r²SCAN gives Ti$_2$BN (space group Cmcm) a total magnetic moment of 0.00 μB per formula unit. rVV10 gives PdMo$_2$Te$_3$Se$_3$ (space group R3) (remark: doubtful; another spin order may be lower) a total magnetic moment of 0.52 μB per formula unit. r²SCAN predicts that IrCrHf$_2$ (space group P4/mmm) has a total magnetic moment of 1.00 μB per formula unit. PBE+U predicts that Co$_2$SO$_4$F$_2$ (space group C2/c) has a total magnetic moment of 0.00 μB per formula unit.